Simulation summary

3R-RhAgO2, hole transport by r2SCAN + spin-orbit coupling (remark: The undoped crystal's own electrons and holes change the coefficient by 10 μV/K or more up to 10¹⁸ per cm³ at 600 K and up to 10¹⁹ at 900 K, and the second set's often at heavier doping and lower temperature too. Those values, of which some even have their sign reversed, hang on the gap, and on giving electrons and holes the same relaxation time. r2SCAN usually makes a gap too narrow. HSE06 gives these bands a gap of 2.12 eV) -> S at carrier concentration 1e+18 cm⁻³ and T = 900 K -306 uV/K, S at carrier concentration 1e+19 cm⁻³ and T = 900 K 220 uV/K, S at carrier concentration 1e+20 cm⁻³ and T = 900 K 459 uV/K, S at carrier concentration 1e+21 cm⁻³ and T = 900 K 270 uV/K
NaCdVO4 (Cmcm), holes by r2SCAN + spin-orbit coupling -> S at carrier concentration 1e+18 cm⁻³ and T = 900 K 800 uV/K, S at carrier concentration 1e+19 cm⁻³ and T = 900 K 602 uV/K, S at carrier concentration 1e+20 cm⁻³ and T = 900 K 406 uV/K, S at carrier concentration 1e+21 cm⁻³ and T = 900 K 221 uV/K
Ga2S3 (Imm2), electrons by HSE06 + spin-orbit coupling -> S at carrier concentration 1e+18 cm⁻³ and T = 900 K -489 uV/K, S at carrier concentration 1e+19 cm⁻³ and T = 900 K -297 uV/K, S at carrier concentration 1e+20 cm⁻³ and T = 900 K -152 uV/K
hexagonal InYO3 (#185), conduction electrons by r2SCAN + spin-orbit coupling -> S at carrier concentration 1e+18 cm⁻³ and T = 900 K -523 uV/K, S at carrier concentration 1e+19 cm⁻³ and T = 900 K -327 uV/K, S at carrier concentration 1e+20 cm⁻³ and T = 900 K -148 uV/K
TaSr3NaO6 (#167), conduction electrons by HSE06 + spin-orbit coupling -> S at carrier concentration 1e+18 cm⁻³ and T = 900 K -747 uV/K, S at carrier concentration 1e+19 cm⁻³ and T = 900 K -549 uV/K, S at carrier concentration 1e+20 cm⁻³ and T = 900 K -350 uV/K, S at carrier concentration 1e+21 cm⁻³ and T = 900 K -154 uV/K
alpha-NaFeO2-type BiKSe2, hole transport by r2SCAN + spin-orbit coupling (remark: The undoped crystal's own electrons and holes change the coefficient by 10 μV/K or more up to 10¹⁹ per cm³ at 900 K, and the second set's often at heavier doping and lower temperature too. Those values, of which some even have their sign reversed, hang on the gap, and on giving electrons and holes the same relaxation time. r2SCAN usually makes a gap too narrow. HSE06 gives these bands a gap of 1.17 eV) -> S at carrier concentration 1e+18 cm⁻³ and T = 900 K -11 uV/K, S at carrier concentration 1e+19 cm⁻³ and T = 900 K 604 uV/K, S at carrier concentration 1e+20 cm⁻³ and T = 900 K 440 uV/K, S at carrier concentration 1e+21 cm⁻³ and T = 900 K 240 uV/K
CuZn3InS5 (P1), holes by r2SCAN + spin-orbit coupling (remark: The undoped crystal's own electrons and holes change the coefficient by 10 μV/K or more up to 10¹⁸ per cm³ at 900 K, and the second set's often at heavier doping and lower temperature too. Those values hang on the gap, and on giving electrons and holes the same relaxation time. r2SCAN usually makes a gap too narrow. HSE06 gives these bands a gap of 2.18 eV) -> S at carrier concentration 1e+18 cm⁻³ and T = 900 K 737 uV/K, S at carrier concentration 1e+19 cm⁻³ and T = 900 K 552 uV/K, S at carrier concentration 1e+20 cm⁻³ and T = 900 K 355 uV/K, S at carrier concentration 1e+21 cm⁻³ and T = 900 K 166 uV/K
PbInRh3S2 (#166), hole transport by HSE06 + spin-orbit coupling -> S at carrier concentration 1e+18 cm⁻³ and T = 900 K -15 uV/K, S at carrier concentration 1e+19 cm⁻³ and T = 900 K -14 uV/K, S at carrier concentration 1e+20 cm⁻³ and T = 900 K -11 uV/K, S at carrier concentration 1e+21 cm⁻³ and T = 900 K 34 uV/K
W2Ta2O11 (#166), conduction electrons by HSE06 + spin-orbit coupling -> S at carrier concentration 1e+18 cm⁻³ and T = 900 K -638 uV/K, S at carrier concentration 1e+19 cm⁻³ and T = 900 K -441 uV/K, S at carrier concentration 1e+20 cm⁻³ and T = 900 K -253 uV/K, S at carrier concentration 1e+21 cm⁻³ and T = 900 K -125 uV/K
La2SiO4(CN2) (P-1), holes by HSE06 + spin-orbit coupling -> S at carrier concentration 1e+18 cm⁻³ and T = 900 K 741 uV/K, S at carrier concentration 1e+19 cm⁻³ and T = 900 K 543 uV/K, S at carrier concentration 1e+20 cm⁻³ and T = 900 K 345 uV/K, S at carrier concentration 1e+21 cm⁻³ and T = 900 K 155 uV/K
Ta3O7F (#65), conduction electrons by r2SCAN + spin-orbit coupling -> S at carrier concentration 1e+18 cm⁻³ and T = 900 K -678 uV/K, S at carrier concentration 1e+19 cm⁻³ and T = 900 K -480 uV/K, S at carrier concentration 1e+20 cm⁻³ and T = 900 K -284 uV/K, S at carrier concentration 1e+21 cm⁻³ and T = 900 K -111 uV/K
GaSe (#187), hole transport by r2SCAN + spin-orbit coupling -> S at carrier concentration 1e+18 cm⁻³ and T = 900 K 577 uV/K, S at carrier concentration 1e+19 cm⁻³ and T = 900 K 380 uV/K, S at carrier concentration 1e+20 cm⁻³ and T = 900 K 191 uV/K
BaSrCaWO6 (P-1), electrons by HSE06 + spin-orbit coupling -> S at carrier concentration 1e+18 cm⁻³ and T = 900 K -750 uV/K, S at carrier concentration 1e+19 cm⁻³ and T = 900 K -551 uV/K, S at carrier concentration 1e+20 cm⁻³ and T = 900 K -355 uV/K, S at carrier concentration 1e+21 cm⁻³ and T = 900 K -169 uV/K
Mg5SrSb4 (#164), hole transport by HSE06 + spin-orbit coupling -> S at carrier concentration 1e+19 cm⁻³ and T = 900 K 337 uV/K, S at carrier concentration 1e+20 cm⁻³ and T = 900 K 178 uV/K, S at carrier concentration 1e+21 cm⁻³ and T = 900 K 63 uV/K
Ca3SbAs (#59), conduction electrons by r2SCAN + spin-orbit coupling (remark: The undoped crystal's own electrons and holes change the coefficient by 10 μV/K or more up to 10¹⁸ per cm³ at 900 K, and the second set's often at heavier doping and lower temperature too. Those values hang on the gap, and on giving electrons and holes the same relaxation time. r2SCAN usually makes a gap too narrow. HSE06 gives these bands a gap of 1.19 eV) -> S at carrier concentration 1e+18 cm⁻³ and T = 900 K -629 uV/K, S at carrier concentration 1e+19 cm⁻³ and T = 900 K -499 uV/K, S at carrier concentration 1e+20 cm⁻³ and T = 900 K -309 uV/K, S at carrier concentration 1e+21 cm⁻³ and T = 900 K -137 uV/K
Ta2CaO6 (#62), conduction electrons by HSE06 + spin-orbit coupling -> S at carrier concentration 1e+18 cm⁻³ and T = 900 K -744 uV/K, S at carrier concentration 1e+19 cm⁻³ and T = 900 K -546 uV/K, S at carrier concentration 1e+20 cm⁻³ and T = 900 K -349 uV/K, S at carrier concentration 1e+21 cm⁻³ and T = 900 K -166 uV/K
Y2BaO4 (#63), hole transport by HSE06 + spin-orbit coupling -> S at carrier concentration 1e+18 cm⁻³ and T = 900 K 851 uV/K, S at carrier concentration 1e+19 cm⁻³ and T = 900 K 653 uV/K, S at carrier concentration 1e+20 cm⁻³ and T = 900 K 455 uV/K, S at carrier concentration 1e+21 cm⁻³ and T = 900 K 256 uV/K
PdCaBN (#129), hole transport by r2SCAN + spin-orbit coupling (remark: The undoped crystal's own electrons and holes change the coefficient by 10 μV/K or more up to 10²⁰ per cm³ at 300 K, up to 10²¹ at 600 K and up to 10²¹ at 900 K, and the second set's often at heavier doping and lower temperature too. Those values, of which some even have their sign reversed, hang on the overlap, and on giving electrons and holes the same relaxation time. r2SCAN can close a real gap. HSE06 gives these bands no gap) -> S at carrier concentration 1e+18 cm⁻³ and T = 900 K -7 uV/K, S at carrier concentration 1e+19 cm⁻³ and T = 900 K -7 uV/K, S at carrier concentration 1e+20 cm⁻³ and T = 900 K 2 uV/K, S at carrier concentration 1e+21 cm⁻³ and T = 900 K 57 uV/K
Ga4SrO7 (#15), conduction electrons by r2SCAN + spin-orbit coupling -> S at carrier concentration 1e+18 cm⁻³ and T = 900 K -510 uV/K, S at carrier concentration 1e+19 cm⁻³ and T = 900 K -314 uV/K, S at carrier concentration 1e+20 cm⁻³ and T = 900 K -137 uV/K
C8H6Br2HgN4 (#14), hole transport by r2SCAN + spin-orbit coupling -> S at carrier concentration 1e+18 cm⁻³ and T = 900 K 746 uV/K, S at carrier concentration 1e+19 cm⁻³ and T = 900 K 548 uV/K, S at carrier concentration 1e+20 cm⁻³ and T = 900 K 351 uV/K, S at carrier concentration 1e+21 cm⁻³ and T = 900 K 162 uV/K
pyrite-type OsS2, hole transport by HSE06 + spin-orbit coupling -> S at carrier concentration 1e+18 cm⁻³ and T = 900 K -285 uV/K, S at carrier concentration 1e+19 cm⁻³ and T = 900 K 108 uV/K, S at carrier concentration 1e+20 cm⁻³ and T = 900 K 437 uV/K, S at carrier concentration 1e+21 cm⁻³ and T = 900 K 256 uV/K
NbP2 (#12), conduction electrons by HSE06 + spin-orbit coupling -> S at carrier concentration 1e+18 cm⁻³ and T = 900 K 4 uV/K, S at carrier concentration 1e+19 cm⁻³ and T = 900 K 0 uV/K, S at carrier concentration 1e+20 cm⁻³ and T = 900 K -38 uV/K, S at carrier concentration 1e+21 cm⁻³ and T = 900 K -61 uV/K
Ga2Ca3O6 (#139), hole transport by HSE06 + spin-orbit coupling -> S at carrier concentration 1e+18 cm⁻³ and T = 900 K 707 uV/K, S at carrier concentration 1e+19 cm⁻³ and T = 900 K 510 uV/K, S at carrier concentration 1e+20 cm⁻³ and T = 900 K 316 uV/K, S at carrier concentration 1e+21 cm⁻³ and T = 900 K 165 uV/K
CuAlOSe (P4/nmm), holes by r2SCAN + spin-orbit coupling (remark: The undoped crystal's own electrons and holes change the coefficient by 10 μV/K or more up to 10²¹ per cm³ at 300 K, up to 10²¹ at 600 K and up to 10²¹ at 900 K, and the second set's often at heavier doping and lower temperature too. Those values hang on the overlap, and on giving electrons and holes the same relaxation time. r2SCAN can close a real gap. HSE06 gives these bands no gap) -> S at carrier concentration 1e+18 cm⁻³ and T = 900 K 49 uV/K, S at carrier concentration 1e+19 cm⁻³ and T = 900 K 49 uV/K, S at carrier concentration 1e+20 cm⁻³ and T = 900 K 51 uV/K, S at carrier concentration 1e+21 cm⁻³ and T = 900 K 60 uV/K